{"compound": "c-N4Zr3", "space_group": "I-43d, No. 220", "system": "N 1s XPS peak", "method": "hybrid DFT (HSE06)", "binding energy from the valence band top [eV]": 394.55}
{"compound": "Ru2Si2Yb", "space_group": "I4/mmm, No. 139", "method": "DFT (r2SCAN)", "states at Fermi level with spin-orbit coupling [per eV per atom]": 1.77}
{"compound": "Ni3O8Zn2", "space_group": "C2/m, No. 12", "method": "r²SCAN+U", "elastic constant (C46) [GPa]": -16.3}
{"compound": "CdPb4Se5", "space_group": "R-3m, No. 166", "method": "B1WC", "calculated smallest direct gap [eV]": 0.811}
{"compound": "ordered Mg0.25Zn0.75S", "space_group": "P-43m, No. 215", "method": "DFT (r2SCAN)", "vibrational free energy (50 K) [meV/atom]": 41, "vibrational free energy (100 K) [meV/atom]": 38, "vibrational free energy (200 K) [meV/atom]": 23, "vibrational free energy (298 K) [meV/atom]": -2, "vibrational free energy (600 K) [meV/atom]": -118, "vibrational free energy (1000 K) [meV/atom]": -332}
{"compound": "BOS", "space_group": "P1, No. 1", "method": "r²SCAN+rVV10", "bulk over shear modulus": 1.96, "longitudinal sound speed [km/s]": 5.20, "transverse sound speed [km/s]": 2.87, "mean sound speed [km/s]": 3.20, "Debye temperature [K]": 389, "minimum lattice thermal conductivity [W/(m K)]": 1.0}
{"compound": "AlAu4Ga2Sr", "space_group": "R-3m, No. 166", "method": "DFT (r2SCAN)", "states at Fermi level with spin-orbit coupling [per eV per atom]": 0.29}
{"compound": "henmilite B2Ca2CuH12O12", "space_group": "P-1, No. 2", "method": "DFT (r2SCAN)", "elastic constant (C45) [GPa]": -2.2, "elastic constant (C46) [GPa]": 2.0, "elastic constant (C56) [GPa]": -0.3}
{"compound": "BTe", "space_group": "P-3m1, No. 164", "method": "HSE06+D3", "lowest optical phonon at the zone centre (negative if imaginary) [cm⁻¹]": 95.57}
{"compound": "Ba4CeO8Ti", "space_group": "Cmmm, No. 65", "method": "r²SCAN (on a learned potential's structures, which DFT didn't relax again where its forces were small, with any size correction from that potential's own relaxations)", "migration barrier for O by vacancies along the easiest path [eV]": 0.57}
{"compound": "Au3Co4O12Y", "space_group": "Im-3, No. 204", "method": "r²SCAN+U", "shear modulus [GPa]": 137, "Young's modulus [GPa]": 345, "Poisson ratio": 0.26, "density [g/cm³]": 9.39, "hydrostatic bulk modulus [GPa]": 238, "universal anisotropy index": 0.01}
{"compound": "Cl3F3In2Np", "space_group": "Amm2, No. 38", "method": "hybrid DFT (HSE06)", "calculated least direct gap [eV]": 1.16}
{"compound": "As4La3Y", "space_group": "Cmmm, No. 65", "system": "in the unit cell of La3YSb4", "method": "DFT (PBEsol)", "lowest optical phonon at the zone centre (negative if imaginary) [cm⁻¹]": 61.96}
{"compound": "β-MgMoO4", "space_group": "C2/m, No. 12", "system": "substitutional N on the O site (NO), 4i site at (0.14, 0, 0.04), under the growth conditions most favorable for the defect", "method": "r²SCAN with HSE06 band edges", "formation energy with Fermi level at valence band top (charge +1) [eV]": 3.01, "formation energy with Fermi level at valence band top (charge 0) [eV]": 3.92, "formation energy with Fermi level at valence band top (charge -1) [eV]": 5.90}
{"compound": "GaTiF7", "space_group": "P3121", "system": "interstitial Ag", "method": "DFT (r2SCAN)", "volume that one added Ag atom takes up [Å³]": 20.9, "change of the cell's net moment with one Ag atom added [μB]": 1}
{"compound": "perovskite LaO3Rh", "system": "substitutional Mg on the La site (MgLa)", "method": "r²SCAN with HSE06 band edges", "transition level above valence band (0/-1) [eV]": 0.06, "transition level below conduction band (0/-1) [eV]": 2.08}
{"compound": "LaSe3Y", "space_group": "Pmmn, No. 59", "method": "hybrid DFT (HSE06)", "calculated band gap [eV]": 1.16}
{"compound": "Ag2CdF4", "space_group": "Cmmm, No. 65", "method": "r²SCAN shifted to the HSE06 gap", "calculated onset above band gap [eV]": 1.30, "onset of direct absorption at 10 per μm [eV]": 4.36, "direct absorption at 589 nm [per μm]": 0.00, "efficiency of an ideal solar cell 0.5 μm thick by direct absorption [%]": 1.2}
{"compound": "Au2InNi2", "space_group": "Imma, No. 74", "method": "DFT (r2SCAN)", "states at the Fermi level per eV per atom of its element (Ni 3d)": 0.70, "states at the Fermi level per eV per atom of its element (Au 5d)": 0.10, "states at the Fermi level per eV per atom of its element (In 5s)": 0.079, "states at the Fermi level per eV per atom of its element (In 5p)": 0.32}
{"compound": "AsBiMnO5", "space_group": "P-1, No. 2", "system": "evaluated at temperature T = 600 K", "method": "r²SCAN+U", "lattice thermal conductivity within one 100 nm grain (a) [W/(m K)]": 1.4, "lattice thermal conductivity within one 100 nm grain (b) [W/(m K)]": 1.5, "lattice thermal conductivity within one 100 nm grain (c) [W/(m K)]": 1.4}
{"compound": "Nb5In", "space_group": "Cmmm", "method": "DFT (r2SCAN)", "reflectance (450 nm) [%]": 52, "reflectance (550 nm) [%]": 59, "reflectance (633 nm) [%]": 64, "reflectance (650 nm) [%]": 64}
{"compound": "trigonal MgI2 (0001)/hexagonal CdS (0001)B heterojunction, coincidence cell 2", "method": "r²SCAN+rVV10 with HSE06 band edges", "valence offset (film less substrate) [eV]": -1.27, "conduction offset (film less substrate) [eV]": 0.674}
{"compound": "MoO8V2", "space_group": "C2/m, No. 12", "system": "at 4 GPa", "method": "DFT (r2SCAN)", "lattice constant a [Å]": 19.06, "lattice constant b [Å]": 3.689, "lattice constant c [Å]": 3.818, "density [g/cm³]": 4.031, "mean distance to the nearest neighbour [Å]": 1.754, "shortest distance from Mo to its first shell of neighbours [Å]": 1.844}
{"compound": "ordered Mg0.5Zn1.5MnSe3", "space_group": "P-62m, No. 189", "method": "PBEsol+DMFT", "largest lasting moment of a d shell in the paramagnet [μB]": 4.798, "largest instantaneous moment of a d shell [μB]": 4.819}